* Mg2YPd2 (space group I4/mmm): AM05 volume of the conventional unit cell (10 atoms) 198.0 Å³
* CuAl7 (space group P4/mmm): PET-OMat-S (machine-learned potential) volume of the conventional unit cell (Z = 1) 125.7 Å³, volume per atom 15.71 Å³